Simulation summary

[r²SCAN] LaVMn2 (P4/nmm) (remark: the magnetic order is undecided): net magnetic moment = 1.07 μB per formula unit
[r2SCAN+rVV10] SnSiO3 (P2/c): net magnetic moment = 0.00 μB per formula unit
[r²SCAN] Cd16FeSi15N32 (P1) (remark: the magnetic order is undecided): net magnetic moment = 4.00 μB per formula unit
[r²SCAN] ScNi2Si2 (I4/mmm): net magnetic moment = 0.00 μB per formula unit